Task: estimate the HSE06 with spin–orbit coupling result for holes in CuAgSr2O4 (P4/mmm).
Answer: Seebeck coefficient at 600 K (doping 1e+18 per cm³) 29 μV/K, Seebeck coefficient at 600 K (doping 1e+19 per cm³) 29 μV/K, Seebeck coefficient at 600 K (doping 1e+20 per cm³) 29 μV/K and Seebeck coefficient at 600 K (doping 1e+21 per cm³) 28 μV/K

Q: What does r2SCAN with spin–orbit coupling give for electrons in HfTi2Ni3PdAs4 (Pm) (remark: The undoped crystal's own electrons and holes change the coefficient by 10 μV/K or more up to 10²¹ per cm³ at 300 K, up to 10²¹ at 600 K and up to 10²¹ at 900 K, and the second set's often at heavier doping and lower temperature too. Those values hang on the overlap, and on giving electrons and holes the same relaxation time. r2SCAN can close a real gap. HSE06 gives these bands no gap)?
A: The Seebeck coefficient at 600 K (doping 1e+18 per cm³) is -6 μV/K, the Seebeck coefficient at 600 K (doping 1e+19 per cm³) is -6 μV/K, the Seebeck coefficient at 600 K (doping 1e+20 per cm³) is -14 μV/K and the Seebeck coefficient at 600 K (doping 1e+21 per cm³) is -62 μV/K.

Task: estimate the r2SCAN with spin–orbit coupling result for electrons in GaCu2BS4 (I-4).
Answer: Seebeck coefficient at 600 K (doping 1e+18 per cm³) -622 μV/K, Seebeck coefficient at 600 K (doping 1e+19 per cm³) -425 μV/K, Seebeck coefficient at 600 K (doping 1e+20 per cm³) -240 μV/K and Seebeck coefficient at 600 K (doping 1e+21 per cm³) -105 μV/K

Task: estimate the r2SCAN with spin–orbit coupling result for electrons in silicon dicarbodiimide (Pn-3m).
Answer: Seebeck coefficient at 600 K (doping 1e+18 per cm³) -774 μV/K, Seebeck coefficient at 600 K (doping 1e+19 per cm³) -576 μV/K, Seebeck coefficient at 600 K (doping 1e+20 per cm³) -378 μV/K and Seebeck coefficient at 600 K (doping 1e+21 per cm³) -181 μV/K

Task: estimate the HSE06 with spin–orbit coupling result for electrons in Sc2O2Se (P63/mmc).
Answer: Seebeck coefficient at 600 K (doping 1e+18 per cm³) -603 μV/K, Seebeck coefficient at 600 K (doping 1e+19 per cm³) -405 μV/K, Seebeck coefficient at 600 K (doping 1e+20 per cm³) -215 μV/K and Seebeck coefficient at 600 K (doping 1e+21 per cm³) -68 μV/K

Task: estimate the HSE06 with spin–orbit coupling result for holes in alpha-calcium pentafluoroaluminate (remark: The holes are so heavy that they may hop rather than move in bands, which the calculation assumes).
Answer: Seebeck coefficient at 600 K (doping 1e+18 per cm³) 844 μV/K, Seebeck coefficient at 600 K (doping 1e+19 per cm³) 646 μV/K, Seebeck coefficient at 600 K (doping 1e+20 per cm³) 448 μV/K and Seebeck coefficient at 600 K (doping 1e+21 per cm³) 252 μV/K

Q: What does HSE06 with spin–orbit coupling give for holes in Pb2PdCl6 (P21/c)?
A: The Seebeck coefficient at 600 K (doping 1e+18 per cm³) is 721 μV/K, the Seebeck coefficient at 600 K (doping 1e+19 per cm³) is 522 μV/K, the Seebeck coefficient at 600 K (doping 1e+20 per cm³) is 325 μV/K and the Seebeck coefficient at 600 K (doping 1e+21 per cm³) is 133 μV/K.

Q: What does HSE06 with spin–orbit coupling give for holes in InYBa2O5 (Cmc21) (remark: The holes are so heavy that they may hop rather than move in bands, which the calculation assumes)?
A: The Seebeck coefficient at 600 K (doping 1e+18 per cm³) is 816 μV/K, the Seebeck coefficient at 600 K (doping 1e+19 per cm³) is 618 μV/K, the Seebeck coefficient at 600 K (doping 1e+20 per cm³) is 421 μV/K and the Seebeck coefficient at 600 K (doping 1e+21 per cm³) is 233 μV/K.

Task: estimate the HSE06 with spin–orbit coupling result for holes in C2H9NO6P2 (P-1).
Answer: Seebeck coefficient at 600 K (doping 1e+18 per cm³) 744 μV/K, Seebeck coefficient at 600 K (doping 1e+19 per cm³) 546 μV/K, Seebeck coefficient at 600 K (doping 1e+20 per cm³) 348 μV/K and Seebeck coefficient at 600 K (doping 1e+21 per cm³) 153 μV/K

Q: What does HSE06 with spin–orbit coupling give for electrons in Bi2CaO6 (P-31m)?
A: The Seebeck coefficient at 600 K (doping 1e+18 per cm³) is -462 μV/K, the Seebeck coefficient at 600 K (doping 1e+19 per cm³) is -268 μV/K and the Seebeck coefficient at 600 K (doping 1e+20 per cm³) is -104 μV/K.

Task: estimate the HSE06 with spin–orbit coupling result for electrons in Ge4SiS6 (Cc).
Answer: Seebeck coefficient at 600 K (doping 1e+18 per cm³) -654 μV/K, Seebeck coefficient at 600 K (doping 1e+19 per cm³) -456 μV/K, Seebeck coefficient at 600 K (doping 1e+20 per cm³) -261 μV/K and Seebeck coefficient at 600 K (doping 1e+21 per cm³) -91 μV/K

Q: What does HSE06 with spin–orbit coupling give for electrons in Ba2InGaS5 (Cmc21)?
A: The Seebeck coefficient at 600 K (doping 1e+18 per cm³) is -587 μV/K, the Seebeck coefficient at 600 K (doping 1e+19 per cm³) is -389 μV/K, the Seebeck coefficient at 600 K (doping 1e+20 per cm³) is -195 μV/K and the Seebeck coefficient at 600 K (doping 1e+21 per cm³) is -47 μV/K.